crystal	symmetry	theory	result
MnSbO4	Cmmm	r2SCAN+SOC	anisotropy constant K 1.66 MJ/m³; magneto-crystalline anisotropy energy E_MCA 0.71 meV per magnetic atom
monoclinic C₃Cr₂Y₂	C2/m	r2SCAN+SOC	anisotropy constant K 0.36 MJ/m³; magneto-crystalline anisotropy energy E_MCA 0.11 meV per magnetic atom
HfFe2Pd9	P4/mmm	r2SCAN+SOC	anisotropy constant K -0.15 MJ/m³; magneto-crystalline anisotropy energy E_MCA -0.082 meV per magnetic atom; spin magnetization 0.59 T
tetragonal CuMnSe₂Tl	I4̄m2	r2SCAN+SOC	anisotropy constant K 0.12 MJ/m³; magneto-crystalline anisotropy energy E_MCA 0.085 meV per magnetic atom
Cr2S2ICl	Pmm2	r2SCAN+SOC	anisotropy constant K 0.23 MJ/m³; magnetocrystalline anisotropy field μ₀H_A 1.1 T; magnetic hardness parameter κ 1.05; upper bound on (BH)_max 52 kJ/m³; spin magnetization 0.51 T
monoclinic Br₂Cl₂Mn	C2/c	r2SCAN+SOC	anisotropy constant K 0.37 MJ/m³; magneto-crystalline anisotropy energy E_MCA 0.33 meV per magnetic atom
rhombohedral PdTe₈V₄	R3̄m	r2SCAN+SOC	anisotropy constant K -1.22 MJ/m³; magneto-crystalline anisotropy energy E_MCA -0.63 meV per magnetic atom; spin magnetization 0.05 T